Simulation summary

USbSe (P4/nmm)
functional: PBEsol
total spin moment: 2.57 μB/formula unit

MgGa2Se2S2 (R-3m)
functional: r²SCAN+rVV10
total spin moment: 0.00 μB/formula unit

Hf4MnAs (P4/mcc)
functional: PBE
total spin moment: 0.00 μB/formula unit

Zn3AsTe2 (P-3m1)
functional: r²SCAN+rVV10
total spin moment: 0.00 μB/formula unit